Zn₂InF₈ (P1̄) | r2SCAN+rVV10 | F 2p orbital occupancy per atom 5.7 | normalized first moment of the occupied F 2p projected density of states about the VBM -2.14 eV
SrCl6F2 (P-1) | r2SCAN+rVV10 | Cl 3p orbital occupancy per atom 4.9 | normalized first moment of the occupied Cl 3p projected density of states about the VBM -2.56 eV | F 2p orbital occupancy per atom 5.7 | normalized first moment of the occupied F 2p projected density of states about the VBM -2.40 eV
C4H10BrNO (P21/c) | r2SCAN+rVV10 | N 2p orbital occupancy per atom 3.6 | normalized first moment of the occupied N 2p projected density of states about the VBM -7.55 eV | Br 4p orbital occupancy per atom 5.7 | normalized first moment of the occupied Br 4p projected density of states about the VBM -0.44 eV
CuW₂Cl₁₀ (P1̄) | r2SCAN+U+rVV10 | Cu 3d orbital occupancy per atom 9.4 | normalized first moment of the occupied Cu 3d projected density of states about the VBM -2.71 eV | W 5d orbital occupancy per atom 4.2 | Cl 3p orbital occupancy per atom 5.4 | normalized first moment of the occupied Cl 3p projected density of states about the VBM -3.32 eV
RaHAt (P4/nmm) | r2SCAN+rVV10 | H 1s orbital occupancy per atom 1.7 | normalized first moment of the occupied H 1s projected density of states about the VBM -1.20 eV | At 6p orbital occupancy per atom 5.7 | normalized first moment of the occupied At 6p projected density of states about the VBM -1.72 eV
IrSn4 (Ccce) | DFT-r2SCAN | Ir 5d orbital occupancy per atom 8.2 | occupied Ir 5d band center relative to the Fermi level -2.86 eV | Sn 5s orbital occupancy per atom 1.5 | occupied Sn 5s band center relative to the Fermi level -7.07 eV | Sn 5p orbital occupancy per atom 2.4 | occupied Sn 5p band center relative to the Fermi level -3.43 eV
C₉H₁₈N₂O₃S (P2₁) | r2SCAN+rVV10 | C 2p orbital occupancy per atom 3.0 | normalized first moment of the occupied C 2p projected density of states about the VBM -4.36 eV | H 1s orbital occupancy per atom 0.7 | normalized first moment of the occupied H 1s projected density of states about the VBM -4.84 eV | O 2p orbital occupancy per atom 4.8 | normalized first moment of the occupied O 2p projected density of states about the VBM -2.92 eV
BaSr2Ga2Al3 (P63/mmc) | DFT-r2SCAN | Ba 5p orbital occupancy per atom 5.9 | occupied Ba 5p band center relative to the Fermi level -14.44 eV | Ga 4s orbital occupancy per atom 1.4 | occupied Ga 4s band center relative to the Fermi level -5.77 eV | Ga 4p orbital occupancy per atom 2.9 | occupied Ga 4p band center relative to the Fermi level -1.85 eV